DFT results

TiTaWMo (Cmm2, No. 35); DFT (PBEsol); volume of the conventional unit cell: 127.9 Å³; number of atoms in the cell: 8; volume per atom: 15.99 Å³
Mg5Zr4 (I4/mmm, No. 139); PET-OMAD-S (machine-learned potential); volume of the conventional unit cell: 399.2 Å³; number of atoms in the cell: 18
Li2PbSn (P4/mmm); PBE+D3; volume of the conventional unit cell: 82.93 Å³; number of formula units Z: 1
IO3 (P-1); r2SCAN+D4; volume of the conventional unit cell: 216.8 Å³; number of formula units Z: 4
InGaAl6N8 (P3m1, No. 156); PET-MAD-S 1.6 (machine-learned potential); volume of the conventional unit cell (16 atoms): 178.4 Å³
NbVB2 (Pmc21, No. 26); DFT-LDA; volume of the conventional unit cell (Z = 2): 79.65 Å³; volume per atom: 9.956 Å³
La4Pb3 (I-43d); DFT (r2SCAN); volume of the conventional unit cell: 979.7 Å³; number of atoms in the cell: 28; volume per atom: 34.99 Å³
Pd2Co2Ni2Si3 (Amm2, No. 38); SOGGA; volume of the conventional unit cell (Z = 2): 210.4 Å³
AlSiP3 (Pnma); DFT (r2SCAN); volume of the conventional unit cell: 356.0 Å³; number of formula units Z: 4
LiCrTi2O6 (R3, No. 146); DFT (r2SCAN); volume of the conventional unit cell (hexagonal axes, 30 atoms): 296.7 Å³; volume per atom: 9.890 Å³
ZrRuFeGe (F-43m); DFT (r2SCAN); volume of the conventional unit cell: 230.2 Å³; number of formula units Z: 4; volume per atom: 14.39 Å³
Nb9S8 (P1, No. 1); PET-OMat-S (machine-learned potential); volume of the conventional unit cell: 314.6 Å³; number of formula units Z: 1
Ni2In-type Co2Ge; MACE-MPA-0 (machine-learned potential); volume of the conventional unit cell: 69.97 Å³; number of formula units Z: 2
FeCoNi2 (P-3m1, No. 164); PET-OMat-S (machine-learned potential); volume of the conventional unit cell: 43.98 Å³; number of formula units Z: 1
AuSn5Sb4 (I4/mmm, No. 139); PET-OMat-S (machine-learned potential); volume of the conventional unit cell: 570.9 Å³; number of formula units Z: 2; volume per atom: 28.54 Å³
BiTeS2 (C2, No. 5); rVV10; volume of the conventional unit cell: 489.0 Å³; number of formula units Z: 4
Rb2AuBi (Cmcm, No. 63); DFT (r2SCAN); volume of the conventional unit cell (16 atoms): 636.6 Å³; volume per atom: 39.79 Å³
NbN (I41md, No. 109); PET-OMAD-S (machine-learned potential); volume of the conventional unit cell: 85.42 Å³; number of atoms in the cell: 8
NbWRh6 (P-3m1, No. 164); PET-OMat-S (machine-learned potential); volume of the conventional unit cell: 233.2 Å³; number of atoms in the cell: 16
BaAu (Fm-3m, No. 225); DFT (r2SCAN); volume of the conventional unit cell (8 atoms): 294.5 Å³
Li2SnGeS4 (Cm, No. 8); LAK; volume of the conventional unit cell (16 atoms): 360.2 Å³
Co5Al4Si (P4/mmm, No. 123); HISS (remark: doubtful); volume of the conventional unit cell (10 atoms): 111.3 Å³
YPO4 (P6222); hybrid DFT (HSE06); volume of the conventional unit cell (18 atoms): 365.5 Å³; volume per atom: 20.31 Å³
La4Ag3Li (Pmm2); DFT (PBEsol) (remark: doubtful: it relaxed to a cell whose proportions differ from the given one's by over 8%); volume of the conventional unit cell: 216.5 Å³; number of formula units Z: 1